Simulation summary

Hf1 Na4 Pu3 S8 (R3̄m) by r2SCAN => cell volume per atom 23 Å^3/atom
Pd2InAl (P21) by r2SCAN => absorption cross section per unit volume of a small sphere in water from 400 to 700 nm 17 μm²/μm³, absorption cross section per unit volume of a small sphere in water from 700 to 1350 nm 5.5 μm²/μm³
body-centered cubic Li by AM05 (remark: from a calculation that gave no moduli) => C44 10.2 GPa, C66 10.2 GPa; vs observed: C44 8.8 GPa (300 K)
Rb3 Se3 Ti1 (C2/m) by r2SCAN+rVV10 shifted to the HSE06 gap => long-wavelength index of refraction 2.02, optical permittivity ε_opt 4.07, n at 589 nm 2.22, double refraction at long wavelengths 0.165, refractive-index anisotropy at 589 nm 0.216, direct absorption edge (α = 1 μm⁻¹) 2.07 eV